{"compound": "HfTiNb3", "space_group": "Cmcm, #63", "method": "DFT-r2SCAN", "field gradient Vzz (Hf) [×10²¹ V/m²]": 2.85, "field gradient's asymmetry (Hf)": 0.34, "quadrupole coupling size (Hf) [MHz]": 233, "highest NQR line (Hf) [MHz]": 49.2, "field gradient Vzz (Ti) [×10²¹ V/m²]": 0.44, "field gradient's asymmetry (Ti)": 0.05}
{"compound": "ZrFe4Ga8", "space_group": "I4/mmm", "method": "DFT-r2SCAN", "field gradient Vzz (Zr) [×10²¹ V/m²]": 2.30, "field gradient's asymmetry (Zr)": 0.55, "quadrupole coupling size (Zr) [MHz]": 9.78, "highest NQR line (Zr) [MHz]": 2.78, "field gradient Vzz (Fe) [×10²¹ V/m²]": -2.31, "field gradient's asymmetry (Fe)": 0.98}
{"compound": "CrTeSe", "space_group": "P21/m", "method": "r2SCAN+rVV10", "field gradient Vzz (Se) [×10²¹ V/m²]": -5.65, "field gradient's asymmetry (Se)": 0.65}
{"compound": "Mg6MnSe8", "space_group": "Fm-3m", "method": "DFT-r2SCAN", "field gradient Vzz (Mg) [×10²¹ V/m²]": 0.183, "field gradient's asymmetry (Mg)": 0.40, "quadrupole coupling size (Mg) [MHz]": 0.881, "highest NQR line (Mg) [MHz]": 0.257, "field gradient Vzz (Mn) [×10²¹ V/m²]": 0.016, "field gradient's asymmetry (Mn)": 0.00}
{"compound": "BaCa2LaCo", "space_group": "P4/mmm, #123", "method": "DFT-r2SCAN", "field gradient Vzz (Ba) [×10²¹ V/m²]": 0.14, "field gradient's asymmetry (Ba)": 0.00, "quadrupole coupling size (Ba) [MHz]": 0.785, "highest NQR line (Ba) [MHz]": 0.392, "field gradient Vzz (Ca) [×10²¹ V/m²]": -5.00, "field gradient's asymmetry (Ca)": 0.14}
{"compound": "V5Cr4Ga", "space_group": "P4/mmm, #123", "method": "DFT-r2SCAN", "field gradient Vzz (Ga) [×10²¹ V/m²]": -4.01, "field gradient's asymmetry (Ga)": 0.00, "quadrupole coupling size (Ga) [MHz]": 16.6, "highest NQR line (Ga) [MHz]": 8.30}
{"compound": "Ba2Mg2SnSi", "space_group": "P4mm", "method": "DFT-r2SCAN", "field gradient Vzz (Si) [×10²¹ V/m²]": 0.46, "field gradient's asymmetry (Si)": 0.00}
{"compound": "Sr5Au2O8", "space_group": "I4/mmm", "method": "DFT-r2SCAN", "field gradient Vzz (O) [×10²¹ V/m²]": 13.9, "field gradient's asymmetry (O)": 0.10, "quadrupole coupling size (O) [MHz]": 8.62, "highest NQR line (O) [MHz]": 2.58}
{"compound": "Nb2MoRh9", "space_group": "P4/mmm, #123", "method": "DFT-r2SCAN", "field gradient Vzz (Nb) [×10²¹ V/m²]": 0.05, "field gradient's asymmetry (Nb)": 0.00, "quadrupole coupling size (Nb) [MHz]": 0.412, "highest NQR line (Nb) [MHz]": 0.069, "field gradient Vzz (Mo) [×10²¹ V/m²]": 0.28, "field gradient's asymmetry (Mo)": 0.00}
{"compound": "CrFe5Pt6", "space_group": "Cmmm, #65", "method": "DFT-r2SCAN", "field gradient Vzz (Cr) [×10²¹ V/m²]": -1.77, "field gradient's asymmetry (Cr)": 0.07, "quadrupole coupling size (Cr) [MHz]": 6.41, "highest NQR line (Cr) [MHz]": 3.21}
{"compound": "TaNb12Ir3", "space_group": "Pmmm, #47", "method": "DFT-r2SCAN", "field gradient Vzz (Ta) [×10²¹ V/m²]": 4.27, "field gradient's asymmetry (Ta)": 0.63, "quadrupole coupling size (Ta) [MHz]": 328, "highest NQR line (Ta) [MHz]": 67.2}
{"compound": "RbAgCaCl4", "space_group": "P21/m", "method": "r2SCAN+rVV10", "field gradient Vzz (Rb) [×10²¹ V/m²]": -3.22, "field gradient's asymmetry (Rb)": 0.28, "quadrupole coupling size (Rb) [MHz]": 10.4, "highest NQR line (Rb) [MHz]": 5.27, "field gradient Vzz (Ag) [×10²¹ V/m²]": 4.47, "field gradient's asymmetry (Ag)": 0.97}
{"compound": "Na2BeSiO4", "space_group": "P21/c, #14", "method": "DFT-r2SCAN", "field gradient Vzz (Be) [×10²¹ V/m²]": 0.27, "field gradient's asymmetry (Be)": 0.86, "quadrupole coupling size (Be) [MHz]": 0.349, "highest NQR line (Be) [MHz]": 0.195, "field gradient Vzz (Si) [×10²¹ V/m²]": -1.93, "field gradient's asymmetry (Si)": 0.44}
{"compound": "Sr3La2Co4FeO15", "space_group": "P1, #1", "method": "r2SCAN+U", "field gradient Vzz (Fe) [×10²¹ V/m²]": 0.49, "field gradient's asymmetry (Fe)": 0.45}
{"compound": "Ba2Pt4CuGe3", "space_group": "P-4m2, #115", "method": "DFT-r2SCAN", "field gradient Vzz (Ba) [×10²¹ V/m²]": 1.86, "field gradient's asymmetry (Ba)": 0.69, "quadrupole coupling size (Ba) [MHz]": 10.6, "highest NQR line (Ba) [MHz]": 5.71, "field gradient Vzz (Cu) [×10²¹ V/m²]": 1.36, "field gradient's asymmetry (Cu)": 0.00}
{"compound": "LiLaOS", "space_group": "P4/nmm, #129", "method": "DFT-r2SCAN", "field gradient Vzz (S) [×10²¹ V/m²]": -0.88, "field gradient's asymmetry (S)": 0.00, "quadrupole coupling size (S) [MHz]": 1.48, "highest NQR line (S) [MHz]": 0.739}
{"compound": "Ag(NH3)I", "space_group": "P21/m", "method": "r2SCAN+rVV10", "field gradient Vzz (I) [×10²¹ V/m²]": 17.0, "field gradient's asymmetry (I)": 0.99, "quadrupole coupling size (I) [MHz]": 283, "highest NQR line (I) [MHz]": 75.1}
{"compound": "Rb2Y2ZrS6", "space_group": "C2/m, #12", "method": "r2SCAN+rVV10", "field gradient Vzz (Zr) [×10²¹ V/m²]": -0.74, "field gradient's asymmetry (Zr)": 0.45, "quadrupole coupling size (Zr) [MHz]": 3.14, "highest NQR line (Zr) [MHz]": 0.907}
{"compound": "Li2Pt(OH)6", "space_group": "P21/c, #14", "method": "DFT-r2SCAN", "field gradient Vzz (Li) [×10²¹ V/m²]": 0.137, "field gradient's asymmetry (Li)": 0.49, "quadrupole coupling size (Li) [MHz]": 0.133, "highest NQR line (Li) [MHz]": 0.069}
{"compound": "PdAuAl2", "space_group": "P4/mmm, #123", "method": "DFT-r2SCAN", "field gradient Vzz (Pd) [×10²¹ V/m²]": 1.13, "field gradient's asymmetry (Pd)": 0.00, "quadrupole coupling size (Pd) [MHz]": 18.0, "highest NQR line (Pd) [MHz]": 5.40, "field gradient Vzz (Al) [×10²¹ V/m²]": 0.05, "field gradient's asymmetry (Al)": 0.00}
{"compound": "InGaZrBr6", "space_group": "P-31c, #163", "method": "r2SCAN+rVV10", "field gradient Vzz (Br) [×10²¹ V/m²]": -12.3, "field gradient's asymmetry (Br)": 0.87, "quadrupole coupling size (Br) [MHz]": 91.6, "highest NQR line (Br) [MHz]": 51.3}
{"compound": "Hf3Rh4", "space_group": "R-3, #148", "method": "DFT-r2SCAN", "field gradient Vzz (Hf) [×10²¹ V/m²]": -9.12, "field gradient's asymmetry (Hf)": 0.53, "quadrupole coupling size (Hf) [MHz]": 743, "highest NQR line (Hf) [MHz]": 155}
{"compound": "YNiC2", "space_group": "Amm2, #38", "method": "DFT-r2SCAN", "field gradient Vzz (C) [×10²¹ V/m²]": -2.87, "field gradient's asymmetry (C)": 0.28}
{"compound": "Na2MnInSe4", "space_group": "P2/m, #10", "method": "DFT-r2SCAN", "field gradient Vzz (Mn) [×10²¹ V/m²]": -0.45, "field gradient's asymmetry (Mn)": 0.54, "quadrupole coupling size (Mn) [MHz]": 3.58, "highest NQR line (Mn) [MHz]": 1.02, "field gradient Vzz (In) [×10²¹ V/m²]": -1.66, "field gradient's asymmetry (In)": 0.15}
{"compound": "La2YScSe6", "space_group": "P21/c, #14", "method": "r2SCAN+rVV10", "field gradient Vzz (La) [×10²¹ V/m²]": -9.66, "field gradient's asymmetry (La)": 0.33, "quadrupole coupling size (La) [MHz]": 48.1, "highest NQR line (La) [MHz]": 10.2, "field gradient Vzz (Y) [×10²¹ V/m²]": 2.63, "field gradient's asymmetry (Y)": 0.55}
{"compound": "Y3Mg3Zn2Ga", "space_group": "P-62m, #189", "method": "DFT-r2SCAN", "field gradient Vzz (Zn) [×10²¹ V/m²]": -0.54, "field gradient's asymmetry (Zn)": 0.00, "quadrupole coupling size (Zn) [MHz]": 1.59, "highest NQR line (Zn) [MHz]": 0.476, "field gradient Vzz (Ga) [×10²¹ V/m²]": -2.77, "field gradient's asymmetry (Ga)": 0.00}
{"compound": "Cs2CeY2S6", "space_group": "C2/m, #12", "method": "r2SCAN+rVV10", "field gradient Vzz (Y) [×10²¹ V/m²]": 2.64, "field gradient's asymmetry (Y)": 0.09}
{"compound": "SrAg3In9", "space_group": "C2/m, #12", "method": "DFT-r2SCAN", "field gradient Vzz (Sr) [×10²¹ V/m²]": 0.84, "field gradient's asymmetry (Sr)": 0.79, "quadrupole coupling size (Sr) [MHz]": 6.19, "highest NQR line (Sr) [MHz]": 0.978}
{"compound": "ScNi2Sn", "space_group": "P63/mmc, #194", "method": "DFT-r2SCAN", "field gradient Vzz (Sc) [×10²¹ V/m²]": 6.06, "field gradient's asymmetry (Sc)": 0.00, "quadrupole coupling size (Sc) [MHz]": 32.2, "highest NQR line (Sc) [MHz]": 6.91, "field gradient Vzz (Ni) [×10²¹ V/m²]": -1.71, "field gradient's asymmetry (Ni)": 0.00}
{"compound": "RbEuZrF7", "space_group": "Cmcm, #63", "method": "DFT-r2SCAN", "field gradient Vzz (Rb) [×10²¹ V/m²]": -4.82, "field gradient's asymmetry (Rb)": 0.44, "quadrupole coupling size (Rb) [MHz]": 15.6, "highest NQR line (Rb) [MHz]": 8.02, "field gradient Vzz (Eu) [×10²¹ V/m²]": 10.8, "field gradient's asymmetry (Eu)": 0.77}
{"compound": "Mn3OF5", "space_group": "P-1, #2", "method": "r2SCAN+U", "field gradient Vzz (O) [×10²¹ V/m²]": -9.69, "field gradient's asymmetry (O)": 0.46, "quadrupole coupling size (O) [MHz]": 6.00, "highest NQR line (O) [MHz]": 1.73}
{"compound": "Hf6MoPd", "space_group": "I4/mmm", "method": "DFT-r2SCAN", "field gradient Vzz (Mo) [×10²¹ V/m²]": -5.34, "field gradient's asymmetry (Mo)": 0.00, "quadrupole coupling size (Mo) [MHz]": 2.84, "highest NQR line (Mo) [MHz]": 0.853, "field gradient Vzz (Pd) [×10²¹ V/m²]": 4.21, "field gradient's asymmetry (Pd)": 0.00}